First-principles data

When Cu on Hg's site in HgCd2Se3 [Cc] is calculated with the study of a defect (r2SCAN+rVV10, along one configuration coordinate), the full width at half-maximum (FWHM) of the defect-related PL band at 300 K is 0.21 eV.
When LaPd [Cmcm] is calculated with DFT (r2SCAN), the average linear thermal expansion coefficient between 300 and 1000 K is 13.3 ppm/K, the electronic component α_e of the coefficient of thermal expansion is 0.1 ppm/K, the mode-averaged Grüneisen parameter ⟨γ⟩ at T = 300 K is 1.65 and the rate of pressure rise with temperature at constant volume at 300 K is 2.7 MPa/K.
We ran DFT (r2SCAN) on EuGa4 [I4/mmm] and found that its unscreened free-electron (Drude) plasma energy is 4.45 eV, its lowest bare plasma energy over all polarisations is 2.89 eV, its lowest plasmon excitation energy is 13.63 eV, its solar absorptance α_s (opaque) is 38 %, its fraction of daylight transmitted by a 10-nm-thick film is 16 % and its bandwidth of hyperbolic dispersion is 0.00 eV.
When the silicon-vacancy pair (Si_Y–V_Y) in bixbyite Y2O3 is calculated with hybrid DFT (HSE06) (remark: the host may rearrange around Si_Y–v_Y(-4); Si_Y–v_Y(-4) may not be converged), the metastable ε(3-/4-) − E_v is 5.02 eV and the metastable E_c − ε(3-/4-) is 0.64 eV.
We ran DFT (r2SCAN) on hexagonal LiO (-0.5% uniaxial strain along [11-20]) and found that its strain energy E_s is 0.124 meV per atom and its stress along the uniaxial loading direction (positive for tension) is -0.703 GPa.
We ran DFT-LDA on CaCrCoC2 [No. 119] (spins up-up-down) (remark: doubtful: the run may have ended in a false, metastable or unconverged electronic or spin state) and found that its spin polarization near E_F is -0.77 % and its maximum local spin moment is 0.056 Bohr magnetons.
We ran BEEF-vdW on NbAgGe2 [No. 129] and found that its calculated E_gap is 0.0 eV.
We ran r2SCAN + SOC on holes in InSb3S6 [P21/m] (remark: The undoped crystal's own electrons and holes change the coefficient by 10 μV/K or more up to 10¹⁸ per cm³ at 900 K, and the second set's often at heavier doping and lower temperature too. Those values hang on the gap, and on giving electrons and holes the same relaxation time. r2SCAN usually makes a gap too narrow. HSE06 gives these bands a gap of 1.73 eV) and found that its 600 K Seebeck coefficient when doped to 1e+18 carriers per cubic centimeter is 689 uV/K, its 600 K Seebeck coefficient when doped to 1e+19 carriers per cubic centimeter is 491 uV/K, its 600 K Seebeck coefficient when doped to 1e+20 carriers per cubic centimeter is 294 uV/K and its 600 K Seebeck coefficient when doped to 1e+21 carriers per cubic centimeter is 111 uV/K.